First-principles data

With r²SCAN, we obtain for a dilute Ir solute in In₃Rh₂Ti₃ [P6̄2m] (remark: it replaces Rh) an enthalpy of solution at saturation of -0.01 eV and a solute-induced volume change of 0.5 Å³ per solute atom.
Calculations on HfZr2O6 [P-3m1] with GGA-PBEsol yield an average electron effective mass of 0.81 mₑ.